First-principles data

Formula & Symmetry & Case & Method & Result \\
\hline
CuGe$_6$Te$_7$ & R$\bar{3}$ & - & r²SCAN+rVV10 & volume 28 Å3/atom \\
Dy2OS2 & P21/c & N on O's site, in the growth that favours it most & r²SCAN with HSE06 band edges & ΔH$_f$ (E$_F$ = E$_{VBM}$ + E$_g$/2) 0.68 eV \\